Within HSE06 hybrid DFT, TiPd2In in Fm-3m is found to have a C44 of 68.56 GPa and a Poisson's ratio (Hill) of 0.392.

HgMg3N8Ti4 in P1 was studied in PET-MAD-S 1.6 (machine-learned potential) (remark: without LO-TO splitting), where its highest optical phonon frequency at Γ equals 755 cm^-1.

Electrons in Sr3Sn2O7 in Cmcm was studied in HSE06+SOC, where its maximum S²σ/τ at 300 K equals 2.7 ×10¹⁰ W/(m K² s), its maximum S²σ/τ at 600 K equals 7.5 ×10¹⁰ W/(m K² s) and its maximum S²σ/τ at 900 K equals 13 ×10¹⁰ W/(m K² s).

BiCCaLa2 in P4/mmm was studied in r²SCAN+rVV10, where its unscreened Drude plasma frequency ħω_p equals 3.06 eV, its smallest principal value of unscreened ħω_p equals 2.89 eV, its lowest bulk plasmon energy equals 7.62 eV, its absorptance averaged over the solar spectrum in the opaque limit equals 61 %, its T_lum (film thickness 10 nm) equals 44 % and its width of the hyperbolic region equals 0.00 eV.

Within r2SCAN meta-GGA, GaPSZn in Pmm2 is found to have a bulk modulus K of 79 GPa.

Within r2SCAN meta-GGA, Au3N in Pm-3m is found to have a formation enthalpy of 0.83 eV atom⁻¹.

Within r2SCAN meta-GGA, a Ti2AlC/Ga2AsP (110) Schottky junction is found to have an interfacial energy per unit area (γ_int) of -0.26 J/m^2.

Within r2SCAN meta-GGA, V4Mn3Ni in Pmmm is found to have a site-resolved magnetic moment (Ni) of 0.37 μ_B.

Ba2NiReO6 in Fm-3m was studied in r2SCAN meta-GGA, where its atomic volume equals 13.0 Å³ per atom.

Within r2SCAN meta-GGA, Be2Cm2GeO7 in P-421m is found to have a maximum integrated spin magnetization within an atomic sphere of 6.42 μ_B, a mean spin splitting ⟨ΔEs⟩ of the filled bands (topmost 1 eV) of 0.006 eV, a mean spin-splitting energy over the first 1 eV of the unoccupied bands of 0.004 eV and a relative energy of the lowest-lying non-altermagnetic spin structure (lowest altermagnet taken as zero) of -0.1 meV per magnetic atom.

Within r²SCAN+rVV10, BaSrPtZn in R3m is found to have a Ba 5d projected DOS at the Fermi level (states/eV per Ba atom) of 0.60, a Sr 4d projected DOS at the Fermi level (states/eV per Sr atom) of 0.52, a Pt 5d projected DOS at the Fermi level (states/eV per Pt atom) of 0.15 and a Zn 3d projected DOS at the Fermi level (states/eV per Zn atom) of 0.006.

Within r2SCAN meta-GGA, In3Pd2Sc in Pmc21 is found to have an avg. Bader vol. (Sc) of 12.1 Å3, an avg. Bader vol. (Pd) of 22.5 Å3 and an avg. Bader vol. (In) of 20.8 Å3.

SiTaTi in Fddd was studied in r2SCAN meta-GGA, where its atomic volume equals 15.8 Å³ per atom.

InRu2Zr in Fm-3m was studied in r2SCAN meta-GGA, where its Ru 4d electron count per atom (filled states) equals 7.4, its occupied Ru 4d band center relative to the Fermi level equals -1.69 eV, its Zr 4d electron count per atom (filled states) equals 2.9, its occupied Zr 4d band center relative to the Fermi level equals -2.20 eV, its In 5s electron count per atom (filled states) equals 1.1 and its occupied In 5s band center relative to the Fermi level equals -6.16 eV.

Within SevenNet-0 (machine-learned potential), Co2LaMn in R-3m is found to have a lowest zone-center optical phonon frequency (negative if imaginary) of 49.35 cm^-1.

SrBiSe2F in P4/nmm was studied in r²SCAN+rVV10, where its net magnetic moment μ equals 0.00 μB per atom.

Within HSE06 hybrid DFT, Ag substituting for Pb in PbCdZn2Se4 in I-4 (1 in 4) is found to have a computed largest energy gap near the Fermi level of 1.448 eV and a computed HOMO-LUMO gap of 0.000 eV.

NiPdY3 in C2/m was studied in r2SCAN meta-GGA, where its net magnetic moment μ equals 0.00 μB per atom.

MgNi3Si2 in P63/mmc was studied in r2SCAN meta-GGA, where its zz component of the Mg electric-field-gradient tensor in its principal axis system equals -0.17 ×10²¹ V/m², its asymmetry parameter η of the Mg EFG tensor equals 0.00, its magnitude of e²qQ/h at the Mg site equals 0.813 MHz, its frequency of the uppermost Mg NQR line equals 0.244 MHz, its zz component of the Si electric-field-gradient tensor in its principal axis system equals 3.19 ×10²¹ V/m² and its asymmetry parameter η of the Si EFG tensor equals 0.00.

Within GGA-PBEsol, AlAsInP in Pmm2 (+1.5% axial strain in the [001] direction) is found to have an a-axis lattice constant of 4.047 Å, a b of 4.073 Å, a unit-cell edge length c of 5.857 Å, a D_calc of 4.260 g cm⁻³, a ⟨dNN⟩ of 2.455 Å and a shortest bond length from In to its first coordination sphere of 2.548 Å.

Rb4In2S5 in P-1 was studied in r²SCAN+rVV10, where its Rb RMS displacement per axis at 298 K equals 0.196 Å, its In RMS displacement per axis at 298 K equals 0.129 Å and its S RMS displacement per axis at 298 K equals 0.155 Å.

ordered InSb0.25As0.75 in P-43m was studied in r²SCAN+rVV10, where its N(EF) with SOC equals 0.00 per eV per atom.

Within HSE06 hybrid DFT, CuGeNi2O6 in R3 is found to have a computed bandgap energy of 0.14 eV.

Within r²SCAN0, grossular garnet Al2Ca3O12Si3 is found to have a static dielectric constant κ of 8.2. As measured, it has a static permittivity of 8.53 (grossular, 298 K).

Ba3Sb4 in Fdd2 was studied in r²SCAN+rVV10, where its computed smallest same-k valence-to-conduction gap with SOC equals 0.60 eV.

Within r2SCAN meta-GGA, β-alumina-type Ga11KO17 is found to have a G of 59 GPa and an elastic modulus of 157 GPa.

Within r²SCAN+rVV10, Ba3Ca2SrTe6 in C2/m is found to have a zz component of the Sr electric-field-gradient tensor in its principal axis system of 0.90 ×10²¹ V/m², an asymmetry parameter η of the Sr EFG tensor of 0.31, a magnitude of e²qQ/h at the Sr site of 6.66 MHz, a frequency of the uppermost Sr NQR line of 1.10 MHz, a zz component of the Ca electric-field-gradient tensor in its principal axis system of 0.30 ×10²¹ V/m² and an asymmetry parameter η of the Ca EFG tensor of 0.05.

Mo5Ti3 in P-4m2 was studied in r2SCAN meta-GGA, where its room-temperature resistivity equals 22.1 μΩ cm.

Sc2GeC in P63/mmc was studied in r2SCAN meta-GGA, where its second-order elastic constant C11 equals 214 GPa, its second-order elastic constant C12 equals 65.9 GPa, its second-order elastic constant C13 equals 44.9 GPa, its second-order elastic constant C33 equals 245 GPa and its second-order elastic constant C44 equals 73.7 GPa.

LuMn6Sn6 in P6/mmm was studied in r2SCAN meta-GGA, where its avg. Bader vol. (Lu) equals 16.2 Å3, its avg. Bader vol. (Mn) equals 14.2 Å3 and its avg. Bader vol. (Sn) equals 24.4 Å3.

Within HSE06+SOC, GaSe2 in P1 is found to have a ni at 900 K of 7.3e+15 cm^-3.

Y4CuGe8 in Pmm2 was studied in r2SCAN meta-GGA, where its Y 4d projected DOS at the Fermi level (states/eV per Y atom) equals 0.43, its Cu 3d projected DOS at the Fermi level (states/eV per Cu atom) equals 0.13, its Ge 4s projected DOS at the Fermi level (states/eV per Ge atom) equals 0.024 and its Ge 4p projected DOS at the Fermi level (states/eV per Ge atom) equals 0.25.